Calculated properties

## HgCdTeS (space group #24)
r2SCAN+rVV10 results
formation energy: -0.4 eV per atom

## Tl3Ba2PaS6 (thallium barium protactinium sulfide) (space group #12)
r2SCAN+rVV10 results
formation energy: -1.6 eV per atom

## ZrIrBi intermetallic (space group #216)
DFT-r2SCAN results
formation energy: -0.8 eV per atom

## Sr7Sb3N2 (space group #139)
r2SCAN+rVV10 results
formation energy: -1.1 eV per atom

## HfTaB2 (hafnium tantalum boride) (space group #38)
DFT-HSE06 results
remark: doubtful: it includes the strain energy of another functional's geometry
formation energy: -0.9 eV per atom

## Ba6Zn5Ga (space group Cmmm)
DFT-r2SCAN results
formation energy: -0.2 eV per atom

## YHf4Rh5 intermetallic (space group #123)
DFT-r2SCAN results
formation energy: -0.9 eV per atom

## AuSn intermetallic (space group #191)
SCAN+rVV10 results
remark: doubtful: it includes the strain energy of another functional's geometry
formation energy: 0.1 eV per atom
expt.: AuSn (hexagonal, P63/mmc): formation enthalpy = -30.5 kJ/mol, or -0.158 eV/atom (298 K)